First-principles data

We ran r2SCAN meta-GGA on magnesium indium tantalum oxide (Mg2InTaO6) in R3, rhombohedral (absolute temperature 600 K) and found that its phonon frequency below which 50% of the heat is carried is 65 cm^-1 and its phonon frequency below which 90% of the heat is carried is 130 cm^-1.
We ran r2SCAN meta-GGA on alpha-AlCaF5 in C2/c, monoclinic (absolute temperature 300 K) and found that its phonon frequency below which 50% of the heat is carried is 85 cm^-1 and its phonon frequency below which 90% of the heat is carried is 376 cm^-1.
We ran r2SCAN+rVV10 on rubidium samarium telluride (RbSmTe2) in R-3m, rhombohedral (absolute temperature 300 K) and found that its phonon frequency below which 50% of the heat is carried is 48 cm^-1 and its phonon frequency below which 90% of the heat is carried is 90 cm^-1.
We ran r2SCAN meta-GGA on spinel Sc2MgS4 (absolute temperature 600 K) and found that its phonon frequency below which 50% of the heat is carried is 56 cm^-1 and its phonon frequency below which 90% of the heat is carried is 164 cm^-1.